First-principles data

Si3GeN4SeO (P1, no. 1); DFT (PBEsol); cell volume V: 130.6 Å³; number of formula units Z: 1
LaYTa2O8 (C2, no. 5); DFT (PBEsol); unit cell volume (24 atoms): 307.2 Å³
W3CrO12 (Pmmm, no. 47); DFT (PBEsol); unit cell volume: 209.5 Å³; number of atoms in the cell: 16
Ga4AlSb4As (I-4m2, no. 119); MACE-MPA-0 (machine-learned potential); unit cell volume: 571.6 Å³; number of atoms in the cell: 20; volume per atom: 28.58 Å³
MgPb4S3Se2 (Cm, no. 8); r2SCAN meta-GGA; cell volume: 522.8 Å³; number of formula units Z: 2
dreyerite (BiVO4); r2SCAN meta-GGA; conventional cell volume (24 atoms): 343.6 Å³
Au2InGaTe4 (P1); rVV10; unit-cell volume: 252.2 Å³; number of formula units Z: 1; volume per atom: 31.52 Å³
Cd3As2 (I41/acd); BEEF-vdW; unit cell volume: 4422 Å³; number of atoms in the cell: 160; volume per atom: 27.64 Å³